Calculated properties

Crystal, Space group, Method, Result
UMg2Tl3Se6, "C2/m, no. 12", r2SCAN+rVV10 shifted to the HSE06 gap, "RI at 589 nm (along b) 3.32; refractive index for 589 nm light polarised parallel to the a-axis 3.35; n(589 nm, E ⊥ ab) 3.73"
Pnma CuSbS2(100) on R-3m RbDyO2(10-14), -, r2SCAN+rVV10, interfacial work of separation 0.61 J/m^2; shortest film–substrate distance 1.99 Å; interfacial dipole shift 1.98 eV
K3ReO2C4N4, "P-1, no. 2", r2SCAN+SOC, r2SCAN-calculated gap including spin-orbit effects 2.78 eV
AuRhNb2, "P4/mmm, no. 123", r2SCAN, zz component of the Rh electric-field-gradient tensor in its principal axis system -3.59 ×10²¹ V/m²; quadrupole asymmetry parameter for rhodium 0.00
MnMgSe2, "Pna21, no. 33", r2SCAN+rVV10, Mn–Se nearest-neighbor distance 2.53 Å; Mg–Se nearest-neighbor distance 2.56 Å
MnSn(BO3)2, R-3, r2SCAN+U, bulk modulus 153 GPa
CuY3GeS7, "P63, no. 173", r2SCAN, electron eff. mass (ab plane) 1.2 m_e; me* along c 0.47 m_e
Nb2SrO4, "Pbcm, no. 57", r2SCAN, wavenumber of the most intense infrared band 633 cm^-1; IR intensity of the most intense mode 644 km/mol; ΣI_IR 2927 km/mol; maximum polar-mode LO frequency ωLO 702 cm^-1